Computed values

According to r2SCAN meta-GGA, Ga2Al2PSb3 in Fmm2 has a cell volume of 853.8 Å³ and a number of formula units Z of 4. According to r2SCAN meta-GGA, rock-salt SrSe in Fm-3m has a cell volume of 247.6 Å³, a number of atoms in the cell of 8 and a volume per atom of 30.95 Å³.